Simulation summary

At the r2SCAN shifted to the HSE06 gap level, BaSc2Si3O10 [P21/m] shows an onset of direct absorption at 1 per μm of 6.91 eV, a theoretical onset above band gap of 0.07 eV, an onset of direct absorption at 10 per μm of 6.96 eV, a direct absorption at 589 nm of 0.00 per μm and an efficiency of an ideal solar cell 0.5 μm thick by direct absorption of 0.0 %.
At the vdW-DF2 level, LuCd4O(BO3)3 [Cm] shows a theoretical band gap of 1.8 eV.